DFT results

| compound | symmetry | method | result |
|---|---|---|---|
| Cs2AuAs | Cmcm | HSE06 | cell volume (Z = 4) 606.6 Å³ |
| MnIr3Si2 | P21/m | r2SCAN | cell volume 165.1 Å³; number of formula units Z 2 |
| NaYS2 | R-3m | PBE | cell volume (hexagonal axes) 275.9 Å³; number of formula units Z 3 |
| Na2Li2InVO6 | Cm | PBEsol | cell volume 344.7 Å³; number of formula units Z 2; volume per atom 14.36 Å³ |
| Cd2SSe | P-4m2 | MACE-MPA-0 (machine-learned potential) | cell volume 225.7 Å³; number of atoms in the cell 8 |
| SnC6Si | Amm2 | rev-vdW-DF2 | cell volume 251.8 Å³; number of atoms in the cell 16; volume per atom 15.74 Å³ |
| MoPoTe | P63mc | optB86b-vdW | cell volume (Z = 2) 158.5 Å³ |
| SrPbS2 | R-3m | PBEsol | cell volume (hexagonal axes, 12 atoms) 315.4 Å³ |
| Y3Sb2Te | P-3m1 | LDA | cell volume (6 atoms) 166.2 Å³; volume per atom 27.70 Å³ |
| BaCuInF7 | C2/c | r2SCAN+U | cell volume (40 atoms) 567.6 Å³; volume per atom 14.19 Å³ |
| CePm2SmN4 | P2/m | r2SCAN | cell volume (8 atoms) 130.6 Å³; volume per atom 16.33 Å³ |
| Pd2CdH2 | I4/mmm | r2SCAN | cell volume 107.6 Å³; number of formula units Z 2 |
| Zn5S2Se2Te | R3m | PBEsol | cell volume (hexagonal axes) 665.2 Å³; number of formula units Z 3; volume per atom 22.17 Å³ |
| rhombohedral Sb | R-3m | vdW-DF3-opt2 | cell volume (hexagonal axes, 6 atoms) 187.1 Å³ |
| BaIrNiGa | R3m | MACE-MPA-0 (machine-learned potential) | cell volume (hexagonal axes, Z = 3) 273.0 Å³ |
| Ga3NPAs | Imm2 | SevenNet-0 (machine-learned potential) | cell volume 222.5 Å³; number of formula units Z 2 |